Crystal & Space group & System & Functional & Remark & Lattice contribution to the thermal conductivity along a within one grain of size 100 nm [W/m-K] & Lattice thermal conductivity κ$_{L}$ of an individual 100 nm crystallite along the b axis [W/m-K] & Lattice thermal conductivity along the c axis within a single 100 nm grain [W/m-K] \\
\hline
perovskite holmium chromite & - & T = 600 K & r²SCAN+U & - & 3.3 & 3.1 & 3.0 \\
AlCrSbO6 & P42nm & at 600 K & r²SCAN+U & - & 6.2 & 6.2 & 6.0 \\
gugiaite (Ca$_{2}$BeSi$_{2}$O$_{7}$) & - & T = 600 K & r2SCAN meta-GGA & - & 2.4 & 2.4 & 1.5 \\
trigonal SrGaGeH & P3m1 & T = 600 K & r2SCAN meta-GGA & - & 3.8 & 3.8 & 2.3 \\
triclinic CaSc$_{2}$VO$_{6}$ & P1 & T = 300 K & r²SCAN+U & - & 4.1 & 4.0 & 3.9 \\
Bi2MnS4 & C2/m & at 300 K & r2SCAN meta-GGA & - & 0.95 & 1.9 & 0.56 \\
Hg3AsSe4I & P63mc & at 300 K & r²SCAN+rVV10 & - & 0.41 & 0.41 & 0.21 \\
HoBi2O4I & P4/mmm & at 600 K & r2SCAN meta-GGA & - & 3.0 & 3.0 & 0.57 \\
rhombohedral K$_{4}$HgSb$_{2}$ & R-3m & T = 300 K & r²SCAN+rVV10 & - & 0.70 & 0.70 & 0.68 \\
trigonal Ba$_{3}$Fe$_{2}$NbO$_{9}$ & P-3m1 & T = 300 K & r²SCAN+U & metallic, and in good metals electrons carry most of the heat; the lattice part leaves out scattering by electrons, so may be too high & 3.4 & 3.4 & 3.3 \\
orthorhombic ordered Sr$_{0.75}$Ca$_{0.25}$O & Cmmm & T = 300 K & r2SCAN meta-GGA & - & 4.0 & 3.7 & 4.5 \\
Bi2Mo3O12 & P21/c & at 300 K & r2SCAN meta-GGA & - & 0.84 & 0.78 & 0.66 \\
monoclinic CaLaFeTiO$_{6}$ & Pc & T = 600 K & r²SCAN+U & - & 2.1 & 1.9 & 2.0 \\
orthorhombic MnOF & Imma & T = 600 K & r²SCAN+U & - & 7.2 & 1.8 & 2.9 \\
rhombohedral Cu$_{3}$TaTe$_{3}$S & R3m & T = 600 K & r²SCAN+rVV10 & - & 1.6 & 1.6 & 1.5 \\
LaCrSeO6 & P-31c & at 600 K & r²SCAN+U & - & 3.6 & 3.6 & 2.4 \\